{"formula": "BaTi(PO₄)₂", "sg": "C2/m", "case": "electrons", "xc": "HSE06 with spin–orbit coupling", "peak τ-scaled power factor σS²/τ at room temperature [×10¹⁰ W/(m K² s)]": 17, "peak τ-scaled power factor σS²/τ at 600 K [×10¹⁰ W/(m K² s)]": 21, "peak τ-scaled power factor σS²/τ at 900 K [×10¹⁰ W/(m K² s)]": 22}
{"formula": "Bi₂B₉S₉", "sg": "P3̄m1", "xc": "r2SCAN+rVV10", "net spin moment [Bohr magnetons per atom]": 0.0}
{"formula": "C₂H₁₀Br₂N₄OS₂", "sg": "P2/c", "xc": "r²SCAN", "r2SCAN gap without SOC [eV]": 3.53}
{"formula": "ScSnSe₃", "sg": "Cmc2₁", "xc": "r2SCAN+rVV10", "volume per atom [Å³/atom]": 26}
{"formula": "HoRh₃C", "sg": "Pm3̄m", "xc": "r²SCAN", "K0 [GPa]": 218}
{"formula": "PdPtSn2S8", "sg": "P-1", "case": "+3.6% biaxial strain in the (100) plane", "xc": "r2SCAN+D3(BJ)", "frequency of the lowest Γ-point optical mode (negative values denote imaginary frequencies) [cm^-1]": 76.52}
{"formula": "ScF₃(110) grown on MgAl₂O₄(110)", "xc": "r2SCAN+rVV10", "separation work [J/m2]": 2.15, "shortest interatomic distance across the interface [Å]": 1.89, "potential step due to the interface dipole [eV]": 1.90}
{"formula": "Pd₉Cu₃B₅", "sg": "P6̄2m", "xc": "r²SCAN", "resistivity–mean free path product along the worst axis [×10⁻¹⁶ Ω m²]": 39.6}
{"formula": "monoclinic AlNbO₄", "case": "vanadium atom occupying a niobium lattice site", "xc": "r2SCAN with HSE06 band edges", "number of unpaired electrons (q = +3)": 1, "number of unpaired electrons (q = +2)": 0.00, "number of unpaired electrons (q = +1)": 1, "number of unpaired electrons (q = 0)": 0.00, "number of unpaired electrons (q = -1)": 1}
{"formula": "LaYTiO₅", "sg": "P2₁/m", "xc": "r²SCAN", "net spin moment [Bohr magnetons per atom]": 0.0}
{"formula": "Tl3VSe2S2", "sg": "Fmm2", "xc": "r2SCAN+rVV10", "normalized first moment of the occupied Se 4p projected density of states about the VBM [eV]": -1.77, "number of 3p electrons per sulfur atom in filled states": 4.5, "normalized first moment of the occupied S 3p projected density of states about the VBM [eV]": -2.13}
{"formula": "Na₂RuNbO₆", "sg": "P2₁/c", "xc": "r²SCAN", "volume per atom [Å³/atom]": 11}
{"formula": "Cs₃PS₃", "sg": "R3m", "case": "neutral Csᵢ defect, 56-atom supercell", "xc": "r²SCAN", "net spin magnetic moment per cell [μ_B]": 1, "highest spin moment of any atom [μ_B]": 0.231}
{"formula": "Sc₂GeSb", "sg": "Cmcm", "xc": "r²SCAN", "N_3d(EF) of Sc in states/(eV·Sc atom)": 0.47, "N_4s(EF) of Ge in states/(eV·Ge atom)": 0.004, "N_4p(EF) of Ge in states/(eV·Ge atom)": 0.25, "N_5s(EF) of Sb in states/(eV·Sb atom)": 0.001, "N_5p(EF) of Sb in states/(eV·Sb atom)": 0.078}
{"formula": "Cs₂EuP₄O₁₂", "sg": "I4̄", "xc": "HSE06", "calculated lowest direct bandgap [eV]": 3.18}
{"formula": "LaI₂", "sg": "I4/mmm", "xc": "the RPA on formation and cohesion (on r2SCAN's orbitals)", "RPA energy of formation ΔEf [eV atom⁻¹]": -1.58}